r2SCAN run on rhombohedral Al4PdYGe2 (R-3m, No. 166) finished: Drude plasma frequency = 3.76 eV, r.m.s. Fermi speed = 7.32 ×10⁵ m/s, λ × ρ0 = 27.7 ×10⁻¹⁶ Ω m², minimum unscreened plasma frequency = 2.57 eV, Drude plasma energy (maximum over directions) = 4.23 eV, resistivity × MFP along the best axis = 21.2 ×10⁻¹⁶ Ω m²
r2SCAN with spin–orbit coupling run on tetragonal Sc2Sr2BaO6 (I4/mmm, No. 139), hole carriers finished: Seebeck coefficient α for a doping density of 1e+18/cm³ at room temperature = 592 μV/K, Seebeck coefficient α for a doping density of 1e+19/cm³ at room temperature = 394 μV/K, Seebeck coefficient α for a doping density of 1e+20/cm³ at room temperature = 204 μV/K, Seebeck coefficient α for a doping density of 1e+21/cm³ at room temperature = 73 μV/K
r2SCAN run on monoclinic In2RhLa8 (C2/m, No. 12) finished: La-5d N(EF) per eV per La atom = 0.99, La-4f N(EF) per eV per La atom = 0.12, Rh-4d N(EF) per eV per Rh atom = 0.35, In-5s N(EF) per eV per In atom = 0.020, In-5p N(EF) per eV per In atom = 0.23
r2SCAN run on monoclinic Ga3ScO3 (C2/m, No. 12) finished: energy relative to competing phases = 49 meV per atom
r2SCAN run on Li2BaSiO4 (P63cm) finished: E_hull = 0.0 meV per atom, E_coh = 5.52 eV per atom, density = 4.03 g/cc
PET-OMat-S+D3(BJ) (machine-learned potential) run on Pd3V2S8 (P-3m1) finished: c44 = 10.87 GPa, Hill-averaged Poisson ratio = 0.342
r2SCAN run on monoclinic Sc6Ge2BiSe3 (C2/m, No. 12) finished: bare Drude plasma energy = 2.98 eV, smallest principal value of unscreened ħω_p = 2.80 eV, lowest plasmon energy = 17.02 eV, αs (opaque sample) = 58 %, VLT (10 nm film) = 34 %, spectral width of the indefinite-permittivity range = 0.00 eV
r2SCAN+rVV10 run on orthorhombic PuAgNaSe3 (Cmcm, No. 63) finished: Bader volume averaged over Na sites = 10.7 Å³, Bader volume averaged over Ag sites = 20.6 Å³, Bader volume averaged over Pu sites = 19.8 Å³, Bader volume averaged over Se sites = 32.9 Å³
r2SCAN+rVV10 run on orthorhombic HfCs2SeS2 (Cmcm, No. 63) finished: theoretical direct gap Eg^dir = 2.23 eV, theoretical Eg (with SOC) = 2.22 eV
r2SCAN with HSE06 band edges run on tetragonal Al3AgAs2Se2 (P-4m2, No. 115), As vacancy (V_As), at the defect's most favorable μ limit (remark: further charges may be stable) finished: E_form (EF at midgap) = 4.30 eV
r2SCAN+rVV10 with HSE06 band edges run on Mg(0001) on SiC(11−20) (4H structure) finished: n-type Schottky barrier height = 1.57 eV; vs experiment: Mg on SiC (6H): Schottky barrier for electrons = 0.3 eV (n-type, Si-face, I-V)
r2SCAN run on orthorhombic RhRuCr2 (Pmmn, No. 59) (remark: metallic, and in good metals electrons carry most of the heat) finished: Pugh's ratio B/G = 2.05, longitudinal wave speed cL = 5.85 km s⁻¹, transverse elastic wave velocity vt = 3.18 km s⁻¹, average sound velocity = 3.55 km s⁻¹, Debye temperature = 445 K, minimum phonon thermal conductivity = 1.2 W/(m·K)
r2SCAN run on rhombohedral RuCaF6 (R-3, No. 148) finished: phonon free energy Fph(50 K) = 51 meV per atom, phonon free energy Fph(100 K) = 48 meV per atom, phonon free energy Fph(200 K) = 34 meV per atom, phonon free energy Fph(298 K) = 10 meV per atom, phonon free energy Fph(600 K) = -99 meV per atom, phonon free energy Fph(1000 K) = -302 meV per atom
r2SCAN run on UVC2 (Pnma) finished: volume-specific absorption cross-section σ_abs/V of a small sphere in H₂O (400–700 nm) = 11 μm²/μm³, volume-specific absorption cross-section σ_abs/V of a small sphere in H₂O (700–1350 nm) = 5.1 μm²/μm³
r2SCAN+rVV10 run on cubic Pd16S7(110) on top of tetragonal NiF2(100) (remark: this method failed a lab check: work of separation) finished: work of separation per unit area = 0.81 J/m²
HSE06 run on cubic InZnIrZr (F-43m, No. 216), +2% uniaxial strain parallel to [110] finished: lowest ω_opt(Γ) (< 0 if imaginary) = 97.38 cm^-1